CaCd3F4Cl4 (Pm) / HSE06+D3(BJ) / electron band mass: 0.44 mₑ
rhombohedral ordered Mg₀.₅Zn₀.₅Se (R3m) / GLLB-SC / electron band mass: 0.16 mₑ
tetragonal AlIn₄P₃As₂ (I4̄m2) / SG4 / electron band mass: 0.05 mₑ
orthorhombic ThBrCl₃ (Cmcm) / r2SCAN+rVV10 / electron band mass: 3.10 mₑ